LaMgPd2Ga2 [P-3m1, No. 164] / r²SCAN / shear modulus μ: 33.6 GPa / Young's modulus of elasticity: 89.5 GPa / transverse contraction ratio: 0.33 / D_calc: 7.23 g/cc / bulk modulus: 87.4 GPa / universal anisotropy index (5G_V/GR + KV/KR − 6): 2.4
C12H20Cl2ORuS [P-1, No. 2], 99Ru Mössbauer spectrum / r²SCAN+rVV10 / chemical isomer shift of Ru relative to ruthenium metal: -0.60 mm/s / Ru quadrupole coupling constant: 0.66 mm/s / zz component of the Ru electric-field-gradient tensor in its principal axis system: 8.46 ×10²¹ V/m² / ruthenium electric field gradient (EFG) asymmetry parameter: 0.13
P4/mbm Nb3Si2(100) on Fm-3m CaO(100) / r²SCAN+rVV10 / shortest interfacial contact distance: 2.02 Å / interfacial dipole shift: 2.10 eV
ScAl3N4 [Cm, No. 8], Mg_Sc defect, at the chemical potential limit most favorable to the defect / r²SCAN with HSE06 band edges / defect formation energy ΔHD,q (q = -1, EF = EV): 2.07 eV
SrCl2(110)/SrCN2(01-12) stack / r²SCAN+rVV10 with HSE06 band edges / hole barrier from the film into the substrate: -1.90 eV / electron barrier from the substrate into the film: 0.338 eV
BaAg2SnSeS3 [P1, No. 1], electrons / r²SCAN with spin–orbit coupling (remark: The undoped crystal's own electrons and holes change the coefficient by 10 μV/K or more up to 10¹⁸ per cm³ at 900 K, and the second set's often at heavier doping and lower temperature too. Those values hang on the gap, and on giving electrons and holes the same relaxation time. r2SCAN usually makes a gap too narrow. HSE06 gives these bands a gap of 1.21 eV) / 900 K Seebeck coefficient when doped to 1e+18 carriers per cubic centimeter: -359 uV/K / 900 K Seebeck coefficient when doped to 1e+19 carriers per cubic centimeter: -302 uV/K / 900 K Seebeck coefficient when doped to 1e+20 carriers per cubic centimeter: -138 uV/K / 900 K Seebeck coefficient when doped to 1e+21 carriers per cubic centimeter: -66 uV/K
MgAlTiS4 [Imma] / r²SCAN / volume per atom: 19.5 Å^3/atom
In2Te [R-3m, No. 166], at 4 gigapascals / vdW-DF-cx / electronic DOS in a window of about ±0.2 eV centered on the Fermi energy: 0.347 states/eV per atom
LiSrNp2O8 [C2/m, No. 12] / r²SCAN / Np spin moment magnitude (with SOC): 0.38 μ_B / total spin magnetic moment with spin-orbit coupling: 0.86 μB per formula unit
1T-TaTe2 [P-3m1, No. 164] / HSEsol / electronic DOS in a window of about ±0.4 eV centered on the Fermi energy: 0.477 states/eV per atom
NiGaAl4 [I41/amd, No. 141] / r²SCAN / bulk modulus K: 101 GPa
Tl2CaInCl5 [Cmc21] / r²SCAN+rVV10 / average Bader volume of Tl: 32.1 Å3 / average Bader volume of Ca: 13.2 Å3 / average Bader volume of In: 34.9 Å3 / average Bader volume of Cl: 33.6 Å3
FeTa3N6 [Ia-3] / r²SCAN / largest local moment: 3.75 μ_B / spontaneous magnetization: 0.00 T / energy by which FM order is favored over the best competing order: -53 meV per magnetic atom
Mg3Ta6O11 [P-3m1, No. 164] / r²SCAN / average Bader volume of Mg: 5.1 Å3 / average Bader volume of Ta: 11.9 Å3 / average Bader volume of O: 13.6 Å3
V4ZnC2As [P-6m2, No. 187] / r²SCAN / ε2^inter(3 eV): 9.8 / ε2^inter(5 eV): 14
Ni2Zn [C2/m] / r²SCAN / DOS at EF: 0.59 per eV per atom